Calculated properties

Ti2NiAs (titanium nickel arsenide) (P21/m, monoclinic), (0 1 0) face, 5.4 Å film
functional: SG4
remark: doubtful: it includes the strain energy of another functional's geometry
surface energy: 2.16 J/m²

Sc3AuO6 (P-1), (100) surface, 6.4 Å film
functional: MACE-MPA-0 (machine-learned potential)
surface energy: 1.24 J/m²